| crystal | symmetry | case | theory | remark | result | experiment |
|---|---|---|---|---|---|---|
| Sr4ZnTl | P4/mmm | - | LDA | - | average DOS within approximately ±0.2 eV of the Fermi level 0.815 states/eV per atom | - |
| Al4CuPdY2 | #38 | (010) facet, 6.4 Å film | r²SCAN | - | average DOS within approximately ±0.2 eV of the Fermi level 0.702 states/eV per atom | - |
| MoPd2 | I4/mmm | - | TM | - | average DOS within approximately ±0.2 eV of the Fermi level 0.867 states/eV per atom; mean magnitude of the group velocity on the Fermi surface 2.039 10⁵ m/s | - |
| AgPd2RhMg4 | #166 | - | LDA | - | average DOS within approximately ±0.2 eV of the Fermi level 0.413 states/eV per atom | - |
| SnPtTi6 | #200 | - | HSE06 | - | average DOS within approximately ±0.2 eV of the Fermi level 0.387 states/eV per atom | - |
| MgTiPdIn | F-43m | - | rSCAN | - | average DOS within approximately ±0.2 eV of the Fermi level 0.511 states/eV per atom; mean magnitude of the group velocity on the Fermi surface 4.022 10⁵ m/s | - |
| Pt3CoGeSi3 | #6 | - | TPSS | - | average DOS within approximately ±0.2 eV of the Fermi level 0.291 states/eV per atom | - |
| Sn3Ge2 | Cm | +3.6% shear strain between [100] and [010] | PBEsol | - | average DOS within approximately ±0.2 eV of the Fermi level 0.437 states/eV per atom; strain-induced change in total energy 2.034 meV atom⁻¹; stress in shear 0.762 GPa | - |
| CuBa2O3 | #71 | (100) facet, 9.4 Å film | r2SCAN+rVV10 | - | average DOS within approximately ±0.2 eV of the Fermi level 0.241 states/eV per atom | - |
| VTa2C2Si | #107 | - | r2SCAN+SOC | - | average DOS within approximately ±0.2 eV of the Fermi level 0.346 states/eV per atom | - |
| MnCaO3 | #221 | - | optB88-vdW | not the ground state | average DOS within approximately ±0.2 eV of the Fermi level 0.420 states/eV per atom; spin polarization near the Fermi level 88.88 %; largest local magnetic moment (spin contribution) 2.552 μ_B | MnCaO3 (perovskite, Pnma): ordered moment = 2.6 μB (for Mn, neutron diffraction) |
| GaNi2Mg | #123 | on the lattice of MgPd2Ga | HSE06 | - | average DOS within approximately ±0.2 eV of the Fermi level 0.279 states/eV per atom; spin polarization near the Fermi level -12.14 %; largest local magnetic moment (spin contribution) 0.562 μ_B | - |
| Ir3HfSc2 | #123 | - | TM | - | average DOS within approximately ±0.2 eV of the Fermi level 0.353 states/eV per atom | - |
| Pt6ZrY | #123 | - | HSE06 | - | average DOS within approximately ±0.2 eV of the Fermi level 0.339 states/eV per atom | - |
| LaPd5Ag2 | I4/mmm | (100) surface, 10.4 Å film | r2SCAN+rVV10+SOC | doubtful | average DOS within approximately ±0.2 eV of the Fermi level 0.291 states/eV per atom | - |
| LaIn | - | (110) film, about 14 Å thick, with Cd for the outermost In | r²SCAN | - | average DOS within approximately ±0.2 eV of the Fermi level 0.962 states/eV per atom | - |
| PbTe3 | #129 | (100) facet, 11.2 Å film | optPBE-vdW | - | average DOS within approximately ±0.2 eV of the Fermi level 0.360 states/eV per atom | - |
| WTi | P42/mmc | - | r2SCAN+SOC | - | average DOS within approximately ±0.2 eV of the Fermi level 0.963 states/eV per atom | - |
| FeSi | #221 | +2% biaxial strain in the (111) plane, other dimensions held | r²SCAN | - | average DOS within approximately ±0.2 eV of the Fermi level 0.260 states/eV per atom; strain-induced change in total energy 14.03 meV atom⁻¹; average of the two in-plane principal stresses (tension taken as positive) 10.57 GPa | - |
| CuAu2Ta | #99 | (110) facet, 6.1 Å film | MS-PBEl | - | average DOS within approximately ±0.2 eV of the Fermi level 0.642 states/eV per atom | - |
| CoZrMg | #63 | (110) facet, 12.4 Å film | HSE06 | - | average DOS within approximately ±0.2 eV of the Fermi level 0.512 states/eV per atom | - |
| In8Cd | #139 | - | LDA (VWN) | doubtful | average DOS within approximately ±0.2 eV of the Fermi level 0.414 states/eV per atom | - |
| Mo5Nb | #65 | on the lattice of VMo5 | optB88-vdW | - | average DOS within approximately ±0.2 eV of the Fermi level 0.532 states/eV per atom | - |
| Cr2B | #140 | (100) facet, 5.1 Å film | r²SCAN | doubtful | average DOS within approximately ±0.2 eV of the Fermi level 0.529 states/eV per atom; spin polarization near the Fermi level 33.31 %; largest local magnetic moment (spin contribution) 3.255 μ_B | - |